Simulation summary

Within r2SCAN+rVV10, BaB2Se4 (Cc) (at 600 K) is found to have a median speed (heat carriers along the best direction) of 1.4 km/s and a median lifetime (heat carriers along the best direction) of 1.6 ps.
Y2MgPdO6 (R-3) was studied in r²SCAN, where its energy above hull equals 79 meV/atom, its cohesive energy equals 5.77 eV/atom and its density equals 5.84 g/cm³.
Within r2SCAN+U shifted to the HSE06 gap, MgFeV(P2O7)2 (P1) is found to have an onset of direct absorption at 1 per μm of 3.01 eV, a calculated onset above band gap of 0.02 eV, an onset of direct absorption at 10 per μm of 4.53 eV, a direct absorption at 589 nm of 0.00 per μm and an efficiency of an ideal solar cell 0.5 μm thick by direct absorption of 1.7 %.
Within r2SCAN+U, Cu3V4O12 (Im-3) is found to have a volume of 9.8 Å³/atom.